DFT results

We ran r2SCAN on a (010)-oriented surface of wurtzite-stannite copper cadmium germanium sulfide [Pmn2₁, orthorhombic] (top layer 2 S, then 2 Cu) and found that its isotropic part of the surface stress tensor (positive for tension) is 0.1 N/m.
We ran r2SCAN on a (111)-oriented surface of La₂Rh₅B₄ [Fmmm, orthorhombic] (top layer Rh, then La) and found that its vacuum work function is 3.49 eV.